DFT results

r2SCAN+rVV10 gives Ba₂TeS₄ (#11) a mean energy of the filled sulfur 3p states measured from the valence band edge of -1.82 eV.

r2SCAN with HSE06 band edges gives Ge_{Ca} in Ca₂Ge₃O₈ (#12) (remark: further charges may be stable) a ZPL (h⁺ capture at q = 0) of 2.54 eV, an E_rel (h⁺ capture at q = 0) of 1.16 eV, a mean phonon energy ħω for hole capture at q = 0 of 61 meV, a lower bound on the HR factor for hole capture at charge 0 of 19.2, a crossing-point barrier for nonradiative multiphonon hole capture by the center in charge state 0 of 0.41 eV and an emission maximum assuming radiative hole capture by a center of charge 0 of 1.38 eV.

DFT-HSE06 gives Mg2Hg2SeTe3 (P3m1) a volume of 33 Å3/atom.

r2SCAN + spin-orbit coupling gives electrons in SrMgZnF₆ (#163) a Seebeck coefficient α for a doping density of 1e+18/cm³ at room temperature of -414 μV K⁻¹, a Seebeck coefficient α for a doping density of 1e+19/cm³ at room temperature of -221 μV K⁻¹ and a Seebeck coefficient α for a doping density of 1e+20/cm³ at room temperature of -73 μV K⁻¹.

DFT-r2SCAN predicts that Sc4Fe4Ge7 (I4/mmm) has a shear modulus of 74 GPa and a Young's modulus of 182 GPa.

AK13 gives Y₂ScBiS₆ (#12) a theoretical direct gap Eg,dir of 1.471 eV.

HLE16 predicts that AuPO₄ (gold(III) phosphate) (#82) has an average high-frequency dielectric constant of 5.690 and a n∞ (orientational average) of 2.385.

r2SCAN+rVV10 gives the (213̄0) face of K₃TlAt₄ (#194) a surface energy γ of 0.1 J/m^2.